V-W-Cr compound V$_{2}$WCr (Immm)
functional: PBEsol
formation energy per atom: -0.06 eV/atom